Simulation summary

crystal, symmetry, theory, result
CuIn₅, P4/mmm, vdW-DF3-opt1, cell volume V 138.4 Å³; number of atoms in the cell 6
BaFeO₄, Pnma, r²SCAN+rVV10, unit cell volume 355.9 Å³; number of atoms in the cell 24
AcAl3Te6, P4/ncc, r²SCAN+rVV10, unit cell volume (40 atoms) 1375 Å³
TaNb2Pt3Al6, Cmmm, r²SCAN, cell volume (24 atoms) 372.1 Å³; volume per atom 15.50 Å³
Mg₂AgAlS₄, I-4, r²SCAN, volume of the conventional unit cell (16 atoms) 350.0 Å³; volume per atom 21.87 Å³
antifluorite Mg₂Si, -, HSE06+D3, unit cell volume (12 atoms) 242.0 Å³; volume per atom 20.17 Å³
HfZr3N4, I4/mmm, PBEsol, volume of the conventional unit cell 187.1 Å³; number of atoms in the cell 16; volume per atom 11.70 Å³
Sn₂SiSe₄, P2₁/c, r²SCAN+rVV10, unit cell volume 789.3 Å³; number of formula units Z 4
ScNbCl8, P2, SevenNet-l3i5+D3(BJ) (machine-learned potential), conventional cell volume 266.1 Å³; number of formula units Z 1; volume per atom 26.61 Å³
CdZnNBr, R3m, PBE+D3(BJ), conventional cell volume (hexagonal axes) 200.5 Å³; number of formula units Z 3
TmIn₃Al₈P₁₂, P1, r²SCAN, conventional cell volume (24 atoms) 536.2 Å³
BaSc₂TiO₆, R32, rigid-ion Morse (force field), unit cell volume (hexagonal axes) 397.1 Å³; number of atoms in the cell 30
HfVO₄, F222, PBEsol, unit cell volume 292.7 Å³; number of atoms in the cell 24
wurtzite MgTe, P6₃mc, revPBE+D3, unit cell volume (Z = 2) 129.7 Å³
Ca₂ReH₆, Fm-3m, r²SCAN, cell volume (Z = 4) 392.8 Å³
monticellite (CaMgSiO₄), Pnma, rVV10, cell volume V (28 atoms) 348.0 Å³; volume per atom 12.43 Å³